Simulation summary

| formula | space group | system | method | remark | result | experimental value |
|---|---|---|---|---|---|---|
| Sr2O(CO3) | Amm2 | - | LDA | - | net magnetization 0.0 μB/atom | - |
| TiFe | Pm-3m | - | phonons alone in r2SCAN, at 300 K | - | electron mean free path at 300 K 37.9 nm | - |
| In3AlAs4 | Cm | - | PBE0@PBE | - | computed bandgap energy 1.5 eV | - |
| InScN2 | R3m | - | PBEsol | - | stiffness matrix element C33 228.1 GPa; stiffness matrix element C44 35.07 GPa; ν_VRH 0.353; isotropic aggregate V_P 6.212 km/s; speed of sound (shear waves, polycrystal) 2.957 km/s; elastic-constant Debye temperature T_D 403.0 K | - |
| ZnCr2TiO6 | R3 | - | r2SCAN+U | - | volume per atom 10 Å^3/atom | - |
| AlB2-type plutonium diboride | - | - | PBE | - | net magnetization 0.0 μB/atom | - |
| Rb2NiBr6 | P21/m | - | r2SCAN+rVV10 | - | net magnetization 0.0 μB/atom | - |
| CsRbTe | P-62m | - | the RPA on the volume (on PBEsol's orbitals) | - | RPA atomic volume 47.81 Å^3/atom | - |
| rock salt boron phosphide | - | - | r²SCAN | - | density of states within about 0.2 eV of the Fermi energy 0.356 states/eV per atom; average v_F 11.71 10⁵ m/s; relative energy vs. the sphalerite-type polymorph 1227 meV per atom | - |
| TiW2 | I4/mmm | - | PBEsol | without LO-TO splitting | highest-frequency Γ mode without LO–TO splitting 268 cm-1 | - |
| LiPd2H | P-3m1 | - | r²SCAN | - | mass density 8.07 g/cm3; signed distance to the hull of all other phases (positive above) 133 meV per atom; cohesion energy 3.23 eV per atom; total density of states (TDOS) at E_F 0.25 per eV per atom | - |
| Th7Ge3 | P63mc | - | LDA | - | formation energy from the elements -0.4 eV per atom | - |
| Rb3FeO5 | I4/mcm | - | r²SCAN | - | mass density 3.81 g/cm3; cohesion energy 3.74 eV per atom | - |
| ordered InTe0.5Se0.5 | Pmn21 | two-dimensional (2D) nanosheet, 2-layer | rev-vdW-DF2 | - | cleavage energy E_cl 0.2 J/m2 | - |
| (100)-oriented rutile titanium dioxide surface | - | 6.9 Å slab | WC | doubtful: it includes the strain energy of another functional's geometry | surface energy per unit area 0.9 J/m2 | TiO2 (rutile, P42/mnm): mean surface energy 2.2 J/m² (surface enthalpy) |
| Cs2SrCdBr6 | P-3m1 | - | r2SCAN+rVV10 | - | mass density 4.24 g/cm3; cohesion energy 3.24 eV per atom | - |
| BaCu2Sb2 | I4/mmm | - | r2SCAN+rVV10 | - | width of the energy window where the principal components of Re ε differ in sign 0.00 eV; CIELAB chroma 6; CIE L* 76; color coordinate a* -1; b* 6; smallest principal value of ħω_p 2.82 eV | - |
| Sc2Pt5In4 | P3m1 | - | r²SCAN | - | net magnetization 0.0 μB/atom | - |
| Hf2ZrCBN | Pm | 1/1 SL | WC | - | computed bandgap energy 0.0 eV | - |
| NiCo2TeO6 | R-3 | - | r2SCAN+U | - | net magnetization 0.0 μB/atom | - |
| W2ReOs4BeB2 | P4/mbm | - | r²SCAN | - | reflectivity at 58.4 nm (TDDFT) 42.1 %; reflectivity at 30.4 nm (TDDFT) 0.78 %; 1/α at 58.4 nm (TDDFT) 4.4 nm; 1/α at 30.4 nm (TDDFT) 20.4 nm | - |
| La2CuSnO6 | P21/c | - | r2SCAN+rVV10 | - | mass density 7.12 g/cm3; signed distance to the hull of all other phases (positive above) 15 meV per atom; cohesion energy 5.99 eV per atom | - |
| iridium(III) bromide | C2/m | - | r2SCAN+rVV10 | without LO-TO splitting | highest-frequency Γ mode without LO–TO splitting 225 cm-1 | - |
| Na3SbS4 | I-42m | - | PBE | - | mass density 2.24 g/cm3; cohesion energy 3.03 eV per atom | - |